LaZrAu2Ga2 (P-6m2) by r2SCAN meta-GGA → unscreened Drude plasma energy 3.39 eV, lowest of the three principal unscreened plasma energies 3.14 eV, lowest plasmon energy ħω_pl 13.16 eV, solar absorptivity of the opaque material 49 %, daylight transmittance of a 10 nm film 24 %, spectral extent of optical hyperbolicity 0.00 eV
dicesium telluride (Cs2Te) (#62) by HSEsol → static relative permittivity 9